Calculated properties

Calculations on As4Mn2TiV (space group No. 10) with DFT (r2SCAN) yield a mean atomic volume of 17.3 Å3/atom.
Calculations on AlGaSe5 (space group No. 82) with AM05 yield a mean atomic volume of 24.6 Å3/atom.
Calculations on As2CsK2Rb3 (space group No. 156) (at 2 gigapascals) with hybrid DFT (HSE06) yield a mean atomic volume of 37.4 Å3/atom.
Calculations on InYZn (space group No. 187) with DFT (r2SCAN) yield a mean atomic volume of 22.6 Å3/atom.